{"formula": "SrCrCuAs2", "sg": "I-4m2", "xc": "r2SCAN meta-GGA", "Cr 3d electron count per atom (filled states)": 5.0, "band center ε_3d − EF of occupied Cr states [eV]": -2.10, "Cu 3d electron count per atom (filled states)": 9.7, "band center ε_3d − EF of occupied Cu states [eV]": -3.12, "As 4s electron count per atom (filled states)": 1.7, "band center ε_4s − EF of occupied As states [eV]": -11.30}
{"formula": "AlInRh₂Fe₂Ti₂", "sg": "P-4m2", "xc": "r2SCAN meta-GGA", "In 5s electron count per atom (filled states)": 1.2, "band center ε_5s − EF of occupied In states [eV]": -6.80, "In 5p electron count per atom (filled states)": 2.7, "band center ε_5p − EF of occupied In states [eV]": -3.20, "Al 3p electron count per atom (filled states)": 2.5, "band center ε_3p − EF of occupied Al states [eV]": -3.30}